Simulation summary

Compound & Symmetry & Method & Density [g/cm³] & Energy above competing phases [meV/atom] & Cohesive energy [eV/atom] & States at Fermi level [per eV per atom] \\
\hline
Fe2CoIr & Fm-3m & r²SCAN & 11.86 & 23 & 5.48 & 0.63 \\